DFT results

Q: What does r2SCAN give for Pd<sub>2</sub>InSi [P2<sub>1</sub>/c]?
A: The E<sub>hull</sub> is 0.0 meV per atom, the cohesive energy (E<sub>coh</sub>) is 4.40 eV atom⁻¹, the total DOS at the Fermi energy is 0.23 per eV per atom, the γ<sub>bare</sub> is 2.20 mJ/(mol K²) and the crystallographic density D<sub>x</sub> is 8.81 g/cc.

Q: What does r2SCAN give for Nb<sub>5</sub>Au [Cmmm]?
A: The E<sub>hull</sub> is 27 meV per atom, the cohesive energy (E<sub>coh</sub>) is 6.00 eV atom⁻¹, the total DOS at the Fermi energy is 0.83 per eV per atom, the γ<sub>bare</sub> is 11.76 mJ/(mol K²), the crystallographic density D<sub>x</sub> is 10.3 g/cc and the heat of formation with spin-orbit effects included is -0.091 eV atom⁻¹.